Simulation summary

WTeO₆ (space group R3̄, rhombohedral) by r2SCAN+U → conventional cell volume (hexagonal axes, 24 atoms) 291.4 Å³
cubic Laves phase LuAl₂ by PBE0 → unit cell volume (24 atoms) 463.4 Å³
GdY₂Zn₆Al₆ (space group Fmmm, orthorhombic) by r2SCAN meta-GGA → cell volume V 1093 Å³, number of formula units Z 4
Cs2LiTaTe4 (space group Fddd) by r2SCAN+rVV10 → volume of the unit cell 2605 Å³, number of formula units Z 8
Ba₃RuSb₂O₆ (space group P3̄m1, trigonal) by DFT (PBEsol) → unit cell volume (Z = 1) 198.0 Å³
CuSi2P3 (space group Imm2) by r2SCAN meta-GGA → unit cell volume (12 atoms) 214.2 Å³
CaPtCu4 (space group P-6m2) by r2SCAN meta-GGA → unit cell volume (6 atoms) 92.16 Å³, volume per atom 15.36 Å³
D03 triiron silicide by LAK → unit cell volume 191.2 Å³, number of formula units Z 4